First-principles data

HSE06 with spin–orbit coupling run on BaCaSi (P4/nmm, tetragonal), hole-type charge carriers finished: S at carrier concentration 1e+18 cm⁻³ and T = 600 K = -10 uV/K, S at carrier concentration 1e+19 cm⁻³ and T = 600 K = 457 uV/K, S at carrier concentration 1e+20 cm⁻³ and T = 600 K = 290 uV/K, S at carrier concentration 1e+21 cm⁻³ and T = 600 K = 127 uV/K
r2SCAN with spin–orbit coupling run on Mg2Si2As3P (C2), electrons finished: S at carrier concentration 1e+18 cm⁻³ and T = 600 K = -462 uV/K, S at carrier concentration 1e+19 cm⁻³ and T = 600 K = -270 uV/K, S at carrier concentration 1e+20 cm⁻³ and T = 600 K = -128 uV/K
HSE06 with spin–orbit coupling run on Sc2VO4(AsO4) (I-4m2), holes finished: S at carrier concentration 1e+18 cm⁻³ and T = 600 K = 772 uV/K, S at carrier concentration 1e+19 cm⁻³ and T = 600 K = 574 uV/K, S at carrier concentration 1e+20 cm⁻³ and T = 600 K = 378 uV/K, S at carrier concentration 1e+21 cm⁻³ and T = 600 K = 197 uV/K
HSE run on TmMoO4Cl (C2/m, monoclinic), hole-type charge carriers finished: S at carrier concentration 1e+18 cm⁻³ and T = 600 K = 747 uV/K, S at carrier concentration 1e+19 cm⁻³ and T = 600 K = 549 uV/K, S at carrier concentration 1e+20 cm⁻³ and T = 600 K = 350 uV/K, S at carrier concentration 1e+21 cm⁻³ and T = 600 K = 141 uV/K
HSE06 with spin–orbit coupling run on K2GeF6 (P-3m1), electrons finished: S at carrier concentration 1e+18 cm⁻³ and T = 600 K = -522 uV/K, S at carrier concentration 1e+19 cm⁻³ and T = 600 K = -326 uV/K, S at carrier concentration 1e+20 cm⁻³ and T = 600 K = -146 uV/K
r2SCAN with spin–orbit coupling run on Cu2BeSiS4 (I-42m, tetragonal), electrons as charge carriers finished: S at carrier concentration 1e+18 cm⁻³ and T = 600 K = -661 uV/K, S at carrier concentration 1e+19 cm⁻³ and T = 600 K = -464 uV/K, S at carrier concentration 1e+20 cm⁻³ and T = 600 K = -280 uV/K, S at carrier concentration 1e+21 cm⁻³ and T = 600 K = -150 uV/K
HSE06 with spin–orbit coupling run on Sc2Pt3Si2 (Pbam, orthorhombic), hole-type charge carriers finished: S at carrier concentration 1e+18 cm⁻³ and T = 600 K = 22 uV/K, S at carrier concentration 1e+19 cm⁻³ and T = 600 K = 22 uV/K, S at carrier concentration 1e+20 cm⁻³ and T = 600 K = 23 uV/K, S at carrier concentration 1e+21 cm⁻³ and T = 600 K = 21 uV/K
HSE06 with spin–orbit coupling run on BiMgO3 (R3), holes finished: S at carrier concentration 1e+18 cm⁻³ and T = 600 K = 752 uV/K, S at carrier concentration 1e+19 cm⁻³ and T = 600 K = 554 uV/K, S at carrier concentration 1e+20 cm⁻³ and T = 600 K = 355 uV/K, S at carrier concentration 1e+21 cm⁻³ and T = 600 K = 158 uV/K
HSE06 with spin–orbit coupling run on K3Si(NO3)F6 (P63/mmc, hexagonal), hole-type charge carriers (remark: The holes are so heavy that they may hop rather than move in bands, which the calculation assumes) finished: S at carrier concentration 1e+18 cm⁻³ and T = 600 K = 740 uV/K, S at carrier concentration 1e+19 cm⁻³ and T = 600 K = 542 uV/K, S at carrier concentration 1e+20 cm⁻³ and T = 600 K = 343 uV/K, S at carrier concentration 1e+21 cm⁻³ and T = 600 K = 141 uV/K
r2SCAN with spin–orbit coupling run on double perovskite Ba2MgUO6, electrons as charge carriers (remark: The undoped crystal's own electrons and holes change the coefficient by 10 μV/K or more up to 10¹⁸ per cm³ at 900 K, and the second set's often at heavier doping and lower temperature too. Those values hang on the gap, and on giving electrons and holes the same relaxation time. r2SCAN usually makes a gap too narrow. HSE06 gives these bands a gap of 3.63 eV; The electrons are so heavy that they may hop rather than move in bands, which the calculation assumes) finished: S at carrier concentration 1e+18 cm⁻³ and T = 600 K = -820 uV/K, S at carrier concentration 1e+19 cm⁻³ and T = 600 K = -621 uV/K, S at carrier concentration 1e+20 cm⁻³ and T = 600 K = -422 uV/K
HSE06 with spin–orbit coupling run on LaGaOSe2 (Pca21, orthorhombic), electrons as charge carriers finished: S at carrier concentration 1e+18 cm⁻³ and T = 600 K = -589 uV/K, S at carrier concentration 1e+19 cm⁻³ and T = 600 K = -392 uV/K, S at carrier concentration 1e+20 cm⁻³ and T = 600 K = -200 uV/K, S at carrier concentration 1e+21 cm⁻³ and T = 600 K = -66 uV/K
r2SCAN with spin–orbit coupling run on hafnium zirconate (I41/a, tetragonal), electrons as charge carriers finished: S at carrier concentration 1e+18 cm⁻³ and T = 600 K = -643 uV/K, S at carrier concentration 1e+19 cm⁻³ and T = 600 K = -447 uV/K, S at carrier concentration 1e+20 cm⁻³ and T = 600 K = -265 uV/K, S at carrier concentration 1e+21 cm⁻³ and T = 600 K = -149 uV/K
HSE06 with spin–orbit coupling run on calcite-type gallium orthoborate, electrons as charge carriers finished: S at carrier concentration 1e+18 cm⁻³ and T = 600 K = -533 uV/K, S at carrier concentration 1e+19 cm⁻³ and T = 600 K = -336 uV/K, S at carrier concentration 1e+20 cm⁻³ and T = 600 K = -155 uV/K, S at carrier concentration 1e+21 cm⁻³ and T = 600 K = -42 uV/K
HSE06 with spin–orbit coupling run on Cs2GeSe4 (C2/m, monoclinic), hole-type charge carriers finished: S at carrier concentration 1e+18 cm⁻³ and T = 600 K = 627 uV/K, S at carrier concentration 1e+19 cm⁻³ and T = 600 K = 429 uV/K, S at carrier concentration 1e+20 cm⁻³ and T = 600 K = 233 uV/K, S at carrier concentration 1e+21 cm⁻³ and T = 600 K = 50 uV/K
r2SCAN with spin–orbit coupling run on BaPdO3 (P63mc), electrons finished: S at carrier concentration 1e+18 cm⁻³ and T = 600 K = -814 uV/K, S at carrier concentration 1e+19 cm⁻³ and T = 600 K = -615 uV/K, S at carrier concentration 1e+20 cm⁻³ and T = 600 K = -417 uV/K, S at carrier concentration 1e+21 cm⁻³ and T = 600 K = -222 uV/K
r2SCAN with spin–orbit coupling run on C6H6KNaO7 (P-1), holes finished: S at carrier concentration 1e+18 cm⁻³ and T = 600 K = 766 uV/K, S at carrier concentration 1e+19 cm⁻³ and T = 600 K = 568 uV/K, S at carrier concentration 1e+20 cm⁻³ and T = 600 K = 368 uV/K, S at carrier concentration 1e+21 cm⁻³ and T = 600 K = 164 uV/K
HSE06 with spin–orbit coupling run on zinc nitride fluoride (Pna21, orthorhombic), hole-type charge carriers finished: S at carrier concentration 1e+18 cm⁻³ and T = 600 K = 787 uV/K, S at carrier concentration 1e+19 cm⁻³ and T = 600 K = 588 uV/K, S at carrier concentration 1e+20 cm⁻³ and T = 600 K = 390 uV/K, S at carrier concentration 1e+21 cm⁻³ and T = 600 K = 192 uV/K
HSE06 with spin–orbit coupling run on BaMg4Ge3 (P4/mmm, tetragonal), hole-type charge carriers finished: S at carrier concentration 1e+18 cm⁻³ and T = 600 K = 37 uV/K, S at carrier concentration 1e+19 cm⁻³ and T = 600 K = 41 uV/K, S at carrier concentration 1e+20 cm⁻³ and T = 600 K = 69 uV/K, S at carrier concentration 1e+21 cm⁻³ and T = 600 K = 85 uV/K
HSE06 with spin–orbit coupling run on barium molybdate(VI) (P21/m, monoclinic), hole-type charge carriers finished: S at carrier concentration 1e+18 cm⁻³ and T = 600 K = 807 uV/K, S at carrier concentration 1e+19 cm⁻³ and T = 600 K = 609 uV/K, S at carrier concentration 1e+20 cm⁻³ and T = 600 K = 410 uV/K, S at carrier concentration 1e+21 cm⁻³ and T = 600 K = 213 uV/K
HSE06 with spin–orbit coupling run on calcium closo-dodecaborate (C2/c, monoclinic), electrons as charge carriers finished: S at carrier concentration 1e+18 cm⁻³ and T = 600 K = -526 uV/K, S at carrier concentration 1e+19 cm⁻³ and T = 600 K = -329 uV/K, S at carrier concentration 1e+20 cm⁻³ and T = 600 K = -148 uV/K, S at carrier concentration 1e+21 cm⁻³ and T = 600 K = -44 uV/K
r2SCAN with spin–orbit coupling run on AgMg2AlSe4 (I-42m, tetragonal), hole-type charge carriers finished: S at carrier concentration 1e+18 cm⁻³ and T = 600 K = 794 uV/K, S at carrier concentration 1e+19 cm⁻³ and T = 600 K = 595 uV/K, S at carrier concentration 1e+20 cm⁻³ and T = 600 K = 397 uV/K, S at carrier concentration 1e+21 cm⁻³ and T = 600 K = 198 uV/K
HSE06 with spin–orbit coupling run on tribarium tungstate (C2/m, monoclinic), hole-type charge carriers finished: S at carrier concentration 1e+18 cm⁻³ and T = 600 K = 695 uV/K, S at carrier concentration 1e+19 cm⁻³ and T = 600 K = 497 uV/K, S at carrier concentration 1e+20 cm⁻³ and T = 600 K = 304 uV/K, S at carrier concentration 1e+21 cm⁻³ and T = 600 K = 147 uV/K
HSE06 with spin–orbit coupling run on Ca4PtO6 (R-3c, rhombohedral), electrons as charge carriers finished: S at carrier concentration 1e+18 cm⁻³ and T = 600 K = -800 uV/K, S at carrier concentration 1e+19 cm⁻³ and T = 600 K = -602 uV/K, S at carrier concentration 1e+20 cm⁻³ and T = 600 K = -404 uV/K, S at carrier concentration 1e+21 cm⁻³ and T = 600 K = -211 uV/K
HSE06 with spin–orbit coupling run on Na2SrP4O12 (P4/nbm, tetragonal), hole-type charge carriers finished: S at carrier concentration 1e+18 cm⁻³ and T = 600 K = 680 uV/K, S at carrier concentration 1e+19 cm⁻³ and T = 600 K = 482 uV/K, S at carrier concentration 1e+20 cm⁻³ and T = 600 K = 286 uV/K, S at carrier concentration 1e+21 cm⁻³ and T = 600 K = 113 uV/K
r2SCAN with spin–orbit coupling run on BaSrAuN (Cmcm, orthorhombic), electrons as charge carriers (remark: The undoped crystal's own electrons and holes change the coefficient by 10 μV/K or more up to 10¹⁸ per cm³ at 300 K, up to 10²⁰ at 600 K and up to 10²⁰ at 900 K, and the second set's often at heavier doping and lower temperature too. Those values hang on the gap, and on giving electrons and holes the same relaxation time. r2SCAN usually makes a gap too narrow) finished: S at carrier concentration 1e+18 cm⁻³ and T = 600 K = -64 uV/K, S at carrier concentration 1e+19 cm⁻³ and T = 600 K = -115 uV/K, S at carrier concentration 1e+20 cm⁻³ and T = 600 K = -164 uV/K, S at carrier concentration 1e+21 cm⁻³ and T = 600 K = -49 uV/K
r2SCAN with spin–orbit coupling run on sodium hexafluorophosphate (Fm-3m, cubic), electrons as charge carriers finished: S at carrier concentration 1e+18 cm⁻³ and T = 600 K = -528 uV/K, S at carrier concentration 1e+19 cm⁻³ and T = 600 K = -331 uV/K, S at carrier concentration 1e+20 cm⁻³ and T = 600 K = -150 uV/K
r2SCAN with spin–orbit coupling run on quartz-type boron arsenate (P3121, trigonal), hole-type charge carriers (remark: The holes are so heavy that they may hop rather than move in bands, which the calculation assumes) finished: S at carrier concentration 1e+18 cm⁻³ and T = 600 K = 861 uV/K, S at carrier concentration 1e+19 cm⁻³ and T = 600 K = 662 uV/K, S at carrier concentration 1e+20 cm⁻³ and T = 600 K = 464 uV/K, S at carrier concentration 1e+21 cm⁻³ and T = 600 K = 265 uV/K
r2SCAN with spin–orbit coupling run on YBO2Se (Cmc21, orthorhombic), hole-type charge carriers finished: S at carrier concentration 1e+18 cm⁻³ and T = 600 K = 592 uV/K, S at carrier concentration 1e+19 cm⁻³ and T = 600 K = 393 uV/K, S at carrier concentration 1e+20 cm⁻³ and T = 600 K = 196 uV/K, S at carrier concentration 1e+21 cm⁻³ and T = 600 K = 38 uV/K
HSE run on DyCdGa (P-62m), electrons finished: S at carrier concentration 1e+18 cm⁻³ and T = 600 K = -19 uV/K, S at carrier concentration 1e+19 cm⁻³ and T = 600 K = -19 uV/K, S at carrier concentration 1e+20 cm⁻³ and T = 600 K = -20 uV/K, S at carrier concentration 1e+21 cm⁻³ and T = 600 K = -23 uV/K
HSE06 with spin–orbit coupling run on Ba2OBr2 (Ibam), electrons finished: S at carrier concentration 1e+18 cm⁻³ and T = 600 K = -519 uV/K, S at carrier concentration 1e+19 cm⁻³ and T = 600 K = -324 uV/K, S at carrier concentration 1e+20 cm⁻³ and T = 600 K = -149 uV/K, S at carrier concentration 1e+21 cm⁻³ and T = 600 K = -43 uV/K
r2SCAN with spin–orbit coupling run on Ba2AlH7 (C2/c, monoclinic), electrons as charge carriers finished: S at carrier concentration 1e+18 cm⁻³ and T = 600 K = -687 uV/K, S at carrier concentration 1e+19 cm⁻³ and T = 600 K = -489 uV/K, S at carrier concentration 1e+20 cm⁻³ and T = 600 K = -293 uV/K, S at carrier concentration 1e+21 cm⁻³ and T = 600 K = -109 uV/K
HSE06 with spin–orbit coupling run on Sr2MgBi2 (Cmc21, orthorhombic), electrons as charge carriers finished: S at carrier concentration 1e+18 cm⁻³ and T = 600 K = -373 uV/K, S at carrier concentration 1e+19 cm⁻³ and T = 600 K = -220 uV/K, S at carrier concentration 1e+20 cm⁻³ and T = 600 K = -97 uV/K